Calculated properties

formula; symmetry; theory; result
orthorhombic SnCu₂Ca₂; #71; r²SCAN; "magnitude of CQ(Cu) 41.7 MHz; frequency of the uppermost Cu NQR line 20.8 MHz; principal EFG component Vzz at the Sn site 3.71 ×10²¹ V/m²; η of the EFG at Sn 0.19"
tetragonal Ru₂NiYB; #123; r²SCAN; "magnitude of CQ(B) 0.260 MHz; frequency of the uppermost B NQR line 0.130 MHz"
rhombohedral Ga₆ZnAg₈; #148; r²SCAN; "magnitude of CQ(Ga) 26.1 MHz; frequency of the uppermost Ga NQR line 13.8 MHz"
orthorhombic GaNbGe; #63; r²SCAN; "magnitude of CQ(Ga) 12.2 MHz; frequency of the uppermost Ga NQR line 6.42 MHz; principal EFG component Vzz at the Ge site 15.8 ×10²¹ V/m²; η of the EFG at Ge 0.25; magnitude of CQ(Ge) 74.7 MHz; frequency of the uppermost Ge NQR line 12.4 MHz"
Al2MoF9; P-3m1; r2SCAN+U; "magnitude of CQ(Mo) 1.18 MHz; frequency of the uppermost Mo NQR line 0.353 MHz"
BaZnTe2O7; Ama2; r²SCAN; "magnitude of CQ(Zn) 16.4 MHz; frequency of the uppermost Zn NQR line 4.88 MHz"
tetragonal InAg₂BSe₄; #82; r²SCAN; "magnitude of CQ(B) 0.013 MHz; frequency of the uppermost B NQR line 0.006 MHz; principal EFG component Vzz at the Se site 21.0 ×10²¹ V/m²; η of the EFG at Se 0.97"
trigonal Ag₅Ge₂O₆; #162; r²SCAN; "magnitude of CQ(O) 4.82 MHz; frequency of the uppermost O NQR line 1.43 MHz"
Ca3InO; P63/mmc; r²SCAN; "magnitude of CQ(In) 42.4 MHz; frequency of the uppermost In NQR line 7.06 MHz; principal EFG component Vzz at the O site -2.12 ×10²¹ V/m²; η of the EFG at O 0.00; magnitude of CQ(O) 1.31 MHz; frequency of the uppermost O NQR line 0.394 MHz"
rhombohedral Cs₂CaSe₂O₆; #166; r²SCAN; "magnitude of CQ(O) 8.37 MHz; frequency of the uppermost O NQR line 2.51 MHz"
tetragonal CaSr₂Cl₆; #136; r2SCAN+rVV10; "magnitude of CQ(Ca) 0.753 MHz; frequency of the uppermost Ca NQR line 0.144 MHz"
GaMo4Se4S4; F-43m; r²SCAN; "magnitude of CQ(Mo) 1.52 MHz; frequency of the uppermost Mo NQR line 0.438 MHz; principal EFG component Vzz at the Se site 11.3 ×10²¹ V/m²; η of the EFG at Se 0.05; principal EFG component Vzz at the S site -4.83 ×10²¹ V/m²; η of the EFG at S 0.22"